At the GFN1-xTB (tight binding) level, the niobium tungsten molybdenum selenide NbW₂MoSe₈ (space group P3m1) shows a unit cell volume of 225.1 Å³, a number of atoms in the cell of 12 and a volume per atom of 18.76 Å³.
At the GGA-PBEsol level, the Ca-La-Cd-Pb compound Ca₃La₃CdPb (space group R-3m) shows a unit cell volume (hexagonal axes, Z = 3) of 750.4 Å³ and a volume per atom of 31.27 Å³.
According to GGA-PBEsol, the scandium titanium ruthenium boride ScTiRu₆B (space group I-4m2) has a unit cell volume (Z = 2) of 243.7 Å³.
According to PET-OMAD-S (machine-learned potential), InB₄PSbAs₃ (space group P1) has a unit cell volume of 160.8 Å³, a number of formula units Z of 1 and a volume per atom of 16.08 Å³.